{"compound": "Ru3Ti2As2", "space_group": "R3m, no. 160", "system": "conduction electrons", "method": "HSE06+SOC", "Seebeck coefficient at room temperature and a carrier concentration of 1e+18 cm⁻³ [μV K⁻¹]": -474, "Seebeck coefficient at room temperature and a carrier concentration of 1e+19 cm⁻³ [μV K⁻¹]": -282, "Seebeck coefficient at room temperature and a carrier concentration of 1e+20 cm⁻³ [μV K⁻¹]": -146, "Seebeck coefficient at room temperature and a carrier concentration of 1e+21 cm⁻³ [μV K⁻¹]": -57}
{"compound": "Ag2GeS3", "space_group": "Cc, no. 9", "system": "p-type carriers", "method": "r²SCAN+SOC", "remark": "The undoped crystal's own electrons and holes change the coefficient by 10 μV/K or more up to 10¹⁹ per cm³ at 900 K, and the second set's often at heavier doping and lower temperature too. Those values, of which some even have their sign reversed, hang on the gap, and on giving electrons and holes the same relaxation time. r2SCAN usually makes a gap too narrow. HSE06 gives these bands a gap of 1.54 eV", "Seebeck coefficient at room temperature and a carrier concentration of 1e+18 cm⁻³ [μV K⁻¹]": 640, "Seebeck coefficient at room temperature and a carrier concentration of 1e+19 cm⁻³ [μV K⁻¹]": 444, "Seebeck coefficient at room temperature and a carrier concentration of 1e+20 cm⁻³ [μV K⁻¹]": 258, "Seebeck coefficient at room temperature and a carrier concentration of 1e+21 cm⁻³ [μV K⁻¹]": 94}
{"compound": "HgCuAgGeSe4", "space_group": "I-4, no. 82", "system": "p-type carriers", "method": "r²SCAN+SOC", "remark": "The undoped crystal's own electrons and holes change the coefficient by 10 μV/K or more up to 10¹⁹ per cm³ at 300 K, up to 10²⁰ at 600 K and up to 10²⁰ at 900 K, and the second set's often at heavier doping and lower temperature too. Those values, of which some even have their sign reversed, hang on the gap, and on giving electrons and holes the same relaxation time. r2SCAN can close a real gap", "Seebeck coefficient at room temperature and a carrier concentration of 1e+18 cm⁻³ [μV K⁻¹]": -49, "Seebeck coefficient at room temperature and a carrier concentration of 1e+19 cm⁻³ [μV K⁻¹]": 114, "Seebeck coefficient at room temperature and a carrier concentration of 1e+20 cm⁻³ [μV K⁻¹]": 159, "Seebeck coefficient at room temperature and a carrier concentration of 1e+21 cm⁻³ [μV K⁻¹]": 63}
{"compound": "WPb2O5", "space_group": "C2/m, no. 12", "system": "conduction electrons", "method": "HSE06+SOC", "Seebeck coefficient at room temperature and a carrier concentration of 1e+18 cm⁻³ [μV K⁻¹]": -533, "Seebeck coefficient at room temperature and a carrier concentration of 1e+19 cm⁻³ [μV K⁻¹]": -336, "Seebeck coefficient at room temperature and a carrier concentration of 1e+20 cm⁻³ [μV K⁻¹]": -148, "Seebeck coefficient at room temperature and a carrier concentration of 1e+21 cm⁻³ [μV K⁻¹]": -29}
{"compound": "K2MoO4", "space_group": "C2/m", "system": "holes", "method": "r²SCAN+SOC", "Seebeck coefficient at room temperature and a carrier concentration of 1e+18 cm⁻³ [μV K⁻¹]": 649, "Seebeck coefficient at room temperature and a carrier concentration of 1e+19 cm⁻³ [μV K⁻¹]": 451, "Seebeck coefficient at room temperature and a carrier concentration of 1e+20 cm⁻³ [μV K⁻¹]": 257, "Seebeck coefficient at room temperature and a carrier concentration of 1e+21 cm⁻³ [μV K⁻¹]": 91}
{"compound": "Cu3AsSeS3", "space_group": "Cm, no. 8", "system": "conduction electrons", "method": "HSE06+SOC", "Seebeck coefficient at room temperature and a carrier concentration of 1e+18 cm⁻³ [μV K⁻¹]": -367, "Seebeck coefficient at room temperature and a carrier concentration of 1e+19 cm⁻³ [μV K⁻¹]": -183, "Seebeck coefficient at room temperature and a carrier concentration of 1e+20 cm⁻³ [μV K⁻¹]": -80, "Seebeck coefficient at room temperature and a carrier concentration of 1e+21 cm⁻³ [μV K⁻¹]": -27}
{"compound": "BiTaO4", "space_group": "Pnc2", "system": "holes", "method": "r²SCAN+SOC", "Seebeck coefficient at room temperature and a carrier concentration of 1e+18 cm⁻³ [μV K⁻¹]": 652, "Seebeck coefficient at room temperature and a carrier concentration of 1e+19 cm⁻³ [μV K⁻¹]": 455, "Seebeck coefficient at room temperature and a carrier concentration of 1e+20 cm⁻³ [μV K⁻¹]": 267, "Seebeck coefficient at room temperature and a carrier concentration of 1e+21 cm⁻³ [μV K⁻¹]": 123}
{"compound": "InZnAsSe", "space_group": "R3m, no. 160", "system": "p-type carriers", "method": "r²SCAN+SOC", "remark": "The undoped crystal's own electrons and holes change the coefficient by 10 μV/K or more up to 10¹⁹ per cm³ at 900 K, and the second set's often at heavier doping and lower temperature too. Those values hang on the gap, and on giving electrons and holes the same relaxation time. r2SCAN usually makes a gap too narrow. HSE06 gives these bands a gap of 0.90 eV", "Seebeck coefficient at room temperature and a carrier concentration of 1e+18 cm⁻³ [μV K⁻¹]": 357, "Seebeck coefficient at room temperature and a carrier concentration of 1e+19 cm⁻³ [μV K⁻¹]": 183, "Seebeck coefficient at room temperature and a carrier concentration of 1e+20 cm⁻³ [μV K⁻¹]": 88, "Seebeck coefficient at room temperature and a carrier concentration of 1e+21 cm⁻³ [μV K⁻¹]": 33}